| formula | space group | method | result |
|---|---|---|---|
| Ca3Ni2Sn3 | Cmcm | r2SCAN | ε2^inter(0.5 eV) 41; ε2^inter(0.75 eV) 30; ε2^inter(1 eV) 20; ε2^inter(1.25 eV) 16; ε2^inter(1.5 eV) 16; ε2^inter(2 eV) 15 |
| Li4AuTl3 | No. 123 | r2SCAN | ε2^inter(0.5 eV) 107; ε2^inter(0.75 eV) 44; ε2^inter(1 eV) 34; ε2^inter(1.25 eV) 18; ε2^inter(1.5 eV) 13; ε2^inter(2 eV) 9.4 |
| Mg3Ag | No. 194 | r2SCAN | ε2^inter(3 eV) 5.2; ε2^inter(5 eV) 0.97 |
| SrNi2Si3 | No. 63 | r2SCAN | ε2^inter(0.5 eV) 44; ε2^inter(0.75 eV) 46; ε2^inter(1 eV) 42; ε2^inter(1.25 eV) 33; ε2^inter(1.5 eV) 29; ε2^inter(2 eV) 20 |
| FeCo7 | Fmmm | r2SCAN | ε2^inter(3 eV) 17; ε2^inter(5 eV) 4.4 |
| Cu3Ag | No. 194 | r2SCAN | ε2^inter(3 eV) 6.9; ε2^inter(5 eV) 4.0 |
| V4CoRu5 | P4/mmm | r2SCAN | ε2^inter(0.5 eV) 103; ε2^inter(0.75 eV) 78; ε2^inter(1 eV) 41; ε2^inter(1.25 eV) 29; ε2^inter(1.5 eV) 32; ε2^inter(2 eV) 39 |
| Mg7Al10 | R-3m | r2SCAN | ε2^inter(3 eV) 8.5; ε2^inter(5 eV) 1.6 |
| BaCu2GaGe | No. 129 | r2SCAN | ε2^inter(0.5 eV) 60; ε2^inter(0.75 eV) 42; ε2^inter(1 eV) 30; ε2^inter(1.25 eV) 25; ε2^inter(1.5 eV) 18; ε2^inter(2 eV) 10 |
| LaScPd2Zn2 | No. 164 | r2SCAN | ε2^inter(3 eV) 12; ε2^inter(5 eV) 5.1 |
| MnFeAl | No. 107 | r2SCAN | ε2^inter(0.5 eV) 26; ε2^inter(0.75 eV) 28; ε2^inter(1 eV) 22; ε2^inter(1.25 eV) 16; ε2^inter(1.5 eV) 15; ε2^inter(2 eV) 16 |
| ordered Sr0.5Ca0.5Y | No. 99 | r2SCAN | ε2^inter(0.5 eV) 54; ε2^inter(0.75 eV) 42; ε2^inter(1 eV) 35; ε2^inter(1.25 eV) 28; ε2^inter(1.5 eV) 21; ε2^inter(2 eV) 11 |
| Ti4CoPd3 | No. 123 | r2SCAN | ε2^inter(0.5 eV) 99; ε2^inter(0.75 eV) 71; ε2^inter(1 eV) 40; ε2^inter(1.25 eV) 27; ε2^inter(1.5 eV) 20; ε2^inter(2 eV) 14 |
| IrCuSn4 | No. 140 | r2SCAN | ε2^inter(0.5 eV) 35; ε2^inter(0.75 eV) 27; ε2^inter(1 eV) 42; ε2^inter(1.25 eV) 41; ε2^inter(1.5 eV) 35; ε2^inter(2 eV) 32 |
| La4BBr5 | No. 12 | r²SCAN+rVV10 | ε2^inter(3 eV) 2.7; ε2^inter(5 eV) 4.4 |
| β-U2N3 | - | r2SCAN | ε2^inter(0.5 eV) 35; ε2^inter(0.75 eV) 22; ε2^inter(1 eV) 12; ε2^inter(1.25 eV) 9.3; ε2^inter(1.5 eV) 7.9; ε2^inter(2 eV) 3.9 |